DFT results

- Ti2AlC MAX phase: B3LYP Debye temperature 728 K; vs lab value: Debye temperature 732 K (211 MAX phase, from elastic constants)